formula; space group; theory; result
triclinic GaLu5S9; P-1; r²SCAN; "lutetium 5d occupation number per atom 1.8; lutetium 4f occupation number per atom 14; occupied Lu 4f band centre relative to the VBM -3.85 eV; gallium 4s occupation number per atom 0.9; occupied Ga 4s band centre relative to the VBM -7.23 eV; gallium 4p occupation number per atom 1.6"
triclinic TiRb3Cl6; P-1; r2SCAN+U+rVV10; Ti local moment 0.83 μ_B